We ran PET-OMat-S (machine-learned potential) on WMo (P21/m) and found that its unit-cell volume is 63.93 Å³, its number of formula units Z is 2 and its volume per atom is 15.98 Å³.
When Hf3ZrO8 (Pm) is calculated with r2SCAN, the unit-cell volume is 119.5 Å³ and the number of formula units Z is 1.
When Zn3STe2 (Imm2) is calculated with r2SCAN, the unit-cell volume (12 atoms) is 303.1 Å³.
When Mn2Sn2O5 (Cmcm) is calculated with r2SCAN+U+rVV10, the unit-cell volume is 974.2 Å³ and the number of formula units Z is 8.
We ran r2SCAN on SrPtAl3 (I4mm) and found that its unit-cell volume is 207.5 Å³, its number of formula units Z is 2 and its volume per atom is 20.75 Å³.
When Al2PSb (R3m) is calculated with PBE, the unit-cell volume (hexagonal axes) is 302.6 Å³, the number of formula units Z is 3 and the volume per atom is 25.22 Å³.
When SnGe (P3m1) is calculated with PET-OMat-S (machine-learned potential), the unit-cell volume is 181.8 Å³ and the number of atoms in the cell is 6.
We ran CHGNet 0.3.0+D3(BJ) (machine-learned potential) on Li4TaCo3O8 (R-3m) and found that its unit-cell volume (hexagonal axes) is 436.7 Å³ and its number of atoms in the cell is 48.
We ran r2SCAN on LiVTe2 (P-3m1) and found that its unit-cell volume is 352.7 Å³ and its number of atoms in the cell is 16.
When InAl2 (P-3m1) is calculated with LDA, the unit-cell volume (3 atoms) is 57.13 Å³.
When TaNS (R-3m) is calculated with optPBE-vdW, the unit-cell volume (hexagonal axes) is 289.4 Å³ and the number of atoms in the cell is 18.
We ran optB86b-vdW on Mg2In2S5 (P-3m1) and found that its unit-cell volume (9 atoms) is 201.8 Å³.
We ran HSE06+D3 on BaSbO2Cl (Cmcm) and found that its unit-cell volume (20 atoms) is 399.6 Å³ and its volume per atom is 19.98 Å³.
We ran PW91 on CdPb3SeTe3 (P4/mmm) and found that its unit-cell volume is 262.9 Å³ and its number of atoms in the cell is 8.
We ran LAK on Hf3ZrN4 (Pm-3m) and found that its unit-cell volume is 95.24 Å³ and its number of formula units Z is 1.
We ran r2SCAN on CaIr2Si (I41/amd) and found that its unit-cell volume (32 atoms) is 577.6 Å³ and its volume per atom is 18.05 Å³.
We ran WC on KNa2As (R3m) and found that its unit-cell volume (hexagonal axes, Z = 3) is 381.1 Å³.
When alpha-BeO is calculated with MACE-MPA-0 (machine-learned potential), the unit-cell volume is 28.28 Å³ and the number of atoms in the cell is 4.
When Na2ZrN2 (P-3m1) is calculated with vdW-DF3-opt2, the unit-cell volume is 84.70 Å³ and the number of formula units Z is 1.
We ran r2SCAN+rVV10 on Rb2TlBaBi4O12 (P4/mmm) and found that its unit-cell volume (Z = 1) is 305.8 Å³.
We ran r2SCAN+rVV10 on PtIn2GeS5 (P-1) and found that its unit-cell volume (Z = 4) is 751.3 Å³.
When Ca3LaRh4 (R-3m) is calculated with MS2, the unit-cell volume (hexagonal axes, 24 atoms) is 483.6 Å³.
When ZnIn2GeN4 (I-42m) is calculated with r2SCAN, the unit-cell volume (Z = 2) is 214.1 Å³.
When K2PdI3Cl (Amm2) is calculated with r2SCAN+rVV10, the unit-cell volume is 509.5 Å³, the number of atoms in the cell is 14 and the volume per atom is 36.39 Å³.
When Ca2ZnAs2 (Cmc21) is calculated with r2SCAN, the unit-cell volume is 474.3 Å³, the number of formula units Z is 4 and the volume per atom is 23.72 Å³.
When YCd3 (Fm-3m) is calculated with WC, the unit-cell volume (16 atoms) is 348.6 Å³ and the volume per atom is 21.79 Å³.
When 3C-SiC (F-43m) is calculated with PBEsol, the unit-cell volume is 82.83 Å³, the number of formula units Z is 4 and the volume per atom is 10.35 Å³.
We ran HSE06 on CuAsTe3 (Cmc21) and found that its unit-cell volume is 563.4 Å³ and its number of atoms in the cell is 20.
We ran PBEsol on FeCoB2 (Pmc21) and found that its unit-cell volume (8 atoms) is 60.83 Å³.
When Cs2LiCl3 (Cmcm) is calculated with PBE, the unit-cell volume is 791.0 Å³ and the number of atoms in the cell is 24.
When BaTiS3 (Cmc21) is calculated with r2SCAN+rVV10, the unit-cell volume (Z = 4) is 457.6 Å³.
We ran PBEsol on TiIrNi2Ge2 (P4mm) and found that its unit-cell volume (Z = 1) is 80.02 Å³.